Computed values

Task: estimate the r²SCAN result for the (10-2) surface of SrAlNbO5 (C2/c) (ending in 2 O over SrAlNbO).
Answer: energy of occupied surface states above the valence band maximum 0.38 eV and half the trace of the surface stress tensor (tensile positive) -0.7 N/m

Q: What does r²SCAN give for the (100) surface plane of CaHfSiO5 (C2/c) (outermost layer O, subsurface O and CaHfSiO)?
A: The energy of occupied surface states above the valence band maximum is 0.58 eV, the onset of empty surface states below the bulk CB edge is 0.16 eV and the half the trace of the surface stress tensor (tensile positive) is 2.3 N/m.

Task: estimate the r²SCAN result for the (10-11) surface of rhombohedral YOF (R-3m) (ending in F over Y).
Answer: energy of occupied surface states above the valence band maximum 0.21 eV and half the trace of the surface stress tensor (tensile positive) 1.4 N/m

Task: estimate the r²SCAN+rVV10 result for the (010) surface plane of Ba2LaInTe5 (Cmc2_1) (outermost layer Te, subsurface Te).
Answer: energy of occupied surface states above the valence band maximum 0.62 eV and half the trace of the surface stress tensor (tensile positive) 0.2 N/m

Task: estimate the r²SCAN+U result for the (010) surface of Sr(VO)2(PO4)2 (Fdd2) (ending in V over 2 O).
Answer: energy of occupied surface states above the valence band maximum 0.49 eV and half the trace of the surface stress tensor (tensile positive) -0.8 N/m

Q: What does r²SCAN give for the (100) surface plane of FeSi2 (Cmce) (outermost layer Fe, subsurface 4 Si)?
A: The energy of occupied surface states above the valence band maximum is 0.24 eV, the onset of empty surface states below the bulk CB edge is 0.53 eV and the half the trace of the surface stress tensor (tensile positive) is 1.7 N/m.

Q: What does r²SCAN give for the (11-20) surface of CaPtF6 (P-31c) (ending in F over 2 F)?
A: The energy of occupied surface states above the valence band maximum is 0.26 eV, the onset of empty surface states below the bulk CB edge is 0.11 eV and the half the trace of the surface stress tensor (tensile positive) is -0.3 N/m.

Q: What does r²SCAN give for the (20-1) surface plane of Bi2P4O13 (C2/c) (outermost layer O, subsurface O and 2 O)?
A: The energy of occupied surface states above the valence band maximum is 0.79 eV, the onset of empty surface states below the bulk CB edge is 0.26 eV and the half the trace of the surface stress tensor (tensile positive) is -0.4 N/m.

Q: What does r²SCAN+rVV10 give for the (101) surface plane of BaCdSbF (P4/nmm) (outermost layer Sb, subsurface CdF)?
A: The energy of occupied surface states above the valence band maximum is 0.17 eV and the half the trace of the surface stress tensor (tensile positive) is 0.4 N/m.

Q: What does r²SCAN give for the (103) surface plane of Ba3Y2O6 (I4/mmm) (outermost layer Ba, subsurface 2 O)?
A: The energy of occupied surface states above the valence band maximum is 0.23 eV, the onset of empty surface states below the bulk CB edge is 0.77 eV and the half the trace of the surface stress tensor (tensile positive) is 0.1 N/m.

Q: What does r²SCAN give for the (010) surface plane of Sr2YGaS5 (Cmc2_1) (outermost layer S, subsurface S)?
A: The energy of occupied surface states above the valence band maximum is 0.93 eV and the half the trace of the surface stress tensor (tensile positive) is -0.3 N/m.

Task: estimate the r²SCAN result for the (010) surface plane of alpha-SrCN2 (Pnma) (outermost layer SrCN2, subsurface SrCN2).
Answer: energy of occupied surface states above the valence band maximum 0.41 eV, onset of empty surface states below the bulk CB edge 0.42 eV and half the trace of the surface stress tensor (tensile positive) -0.2 N/m

Task: estimate the r²SCAN+U result for the (120) surface plane of epsilon-Fe2O3 (outermost layer O (out of Fe2O4), subsurface half a plane of O, half a plane of Fe2O2, half a plane of Fe4O4, half a plane of Fe2O2, half a plane of O, Fe, Fe2O3 (out of Fe2O4) and O).
Answer: energy of occupied surface states above the valence band maximum 0.69 eV, onset of empty surface states below the bulk CB edge 0.10 eV and half the trace of the surface stress tensor (tensile positive) 1.1 N/m

Task: estimate the r²SCAN+rVV10 result for the (011) surface plane of AsPO4 (Pnma) (outermost layer As, subsurface O).
Answer: energy of occupied surface states above the valence band maximum 0.49 eV and half the trace of the surface stress tensor (tensile positive) -0.7 N/m

Q: What does r²SCAN give for the (111) surface plane of Mg2GeO4 (Fd-3m) (outermost layer half a plane of Mg, subsurface 4 O)?
A: The energy of occupied surface states above the valence band maximum is 0.23 eV, the onset of empty surface states below the bulk CB edge is 0.69 eV and the half the trace of the surface stress tensor (tensile positive) is -4.1 N/m.

Q: What does r²SCAN give for the (001) surface plane of perovskite GdGaO3 (outermost layer O, subsurface 2 O and Gd)?
A: The energy of occupied surface states above the valence band maximum is 0.15 eV, the onset of empty surface states below the bulk CB edge is 1.43 eV and the half the trace of the surface stress tensor (tensile positive) is 4.0 N/m.

Task: estimate the r²SCAN result for the (01-12) surface plane of AlAsO4 (P3_121) (outermost layer O, subsurface O).
Answer: energy of occupied surface states above the valence band maximum 0.20 eV, onset of empty surface states below the bulk CB edge 0.21 eV and half the trace of the surface stress tensor (tensile positive) -0.1 N/m

Task: estimate the r²SCAN result for the (100) surface of Ba4InNbO8 (Cmmm) (ending in 2 O over Ba4InNbO4).
Answer: energy of occupied surface states above the valence band maximum 0.51 eV, onset of empty surface states below the bulk CB edge 1.20 eV and half the trace of the surface stress tensor (tensile positive) 0.4 N/m

Task: estimate the r²SCAN result for the (01-12) surface of LaSc(PO4)2 (P-3m1) (ending in 2 O over O).
Answer: energy of occupied surface states above the valence band maximum 0.84 eV and half the trace of the surface stress tensor (tensile positive) 0.7 N/m

Task: estimate the r²SCAN+rVV10 result for the (130) surface of Ba2InAlSe5 (Cmc21) (ending in 2 Se over 2 Se).
Answer: energy of occupied surface states above the valence band maximum 0.20 eV and half the trace of the surface stress tensor (tensile positive) 0.5 N/m

Q: What does r²SCAN give for the (001) surface plane of K4Mo2O6S2·3H2O (C2/c) (outermost layer OH, subsurface K)?
A: The energy of occupied surface states above the valence band maximum is 0.23 eV and the half the trace of the surface stress tensor (tensile positive) is 0.5 N/m.

Q: What does r²SCAN give for the (100) surface plane of Ga2TiO5 (Cmcm) (outermost layer Ga2TiO5, subsurface Ga2TiO5)?
A: The energy of occupied surface states above the valence band maximum is 0.25 eV and the half the trace of the surface stress tensor (tensile positive) is 2.8 N/m.